Calculated properties

r2SCAN + SOC run on Rb3Mg2MnCl9 (P-3m1) finished: magneto-crystalline anisotropy energy density K_MCA = 0.0031 MJ/m³, MCA energy = 0.0073 meV per magnetic atom
r2SCAN + SOC run on VIrGa (Cmcm) finished: magneto-crystalline anisotropy energy density K_MCA = 4.27 MJ/m³, MCA energy = 1.1 meV per magnetic atom
r2SCAN + SOC run on SrCr2P2 (No. 139) finished: magneto-crystalline anisotropy energy density K_MCA = 0.32 MJ/m³, MCA energy = 0.094 meV per magnetic atom
r2SCAN + SOC run on Ni5RuRh4 (No. 12) finished: magneto-crystalline anisotropy energy density K_MCA = 1.15 MJ/m³, MCA energy = 0.088 meV per magnetic atom, magnetocrystalline anisotropy field μ₀H_A = 4.1 T, magnetic hardness parameter κ = 1.70, theoretical maximum energy product = 99 kJ/m³, total spin magnetisation (μ₀M_spin) = 0.70 T